DFT results

We ran SOGGA on intermetallic Ta<sub>3</sub>W in Fm-3m, No. 225 (fixed V<sub>3</sub>W cell) and found that its lowest optical phonon at the zone centre (negative if imaginary) is 219.9 cm⁻¹.

When intermetallic SrMg<sub>2</sub>Ga<sub>4</sub> in Immm, No. 71 is calculated with r2SCAN, the energy of formation is -0.33 eV/atom.

When the thallium lead manganese chloride TlPbMnCl<sub>5</sub> in C2/c, No. 15 is calculated with r²SCAN+U+rVV10, the Curie Weiss temperature is -3.9 K.

When intermetallic CeAuBi<sub>2</sub> in P4/nmm, No. 129 is calculated with r²SCAN+rVV10, the sizes of spin moments (with spin-orbit coupling, Ce) is 1.00 μB.

We ran PET-MAD-S 1.6 (machine-learned potential) on TiNbN2 in P4/mmm (-1.6% biaxial strain in the (001) plane) and found that its volume is 9.9 Å³/atom.

We ran PET-OMATPES (a learned potential that was trained on r²SCAN), at its own relaxed structure and not DFT's on B1 CsH and found that its energy of formation is -0.27 eV/atom. Experimentally, CsH (Fm-3m) has a formation enthalpy of -54.2 kJ/mol (rock-salt, 298 K).

When the calcium titanium bromide CaTiBr<sub>5</sub> in C2/c, No. 15 is calculated with SevenNet-0 (machine-learned potential) (remark: without LO-TO splitting), the top optical phonon is 237 cm-1.

When US4I in P-1 is calculated with HSE06, the computed least direct gap is 0.16 eV.